Formula & Space group & Method & Phosphorus K-edge XANES linear dichroic signal [Mb] & Energy of the first P K-edge peak below the conduction band minimum (BSE) [eV] \\
\hline
BeCdP₄Si₂ & I-4, tetragonal & BSE on r2SCAN & 0.06 & -0.5 \\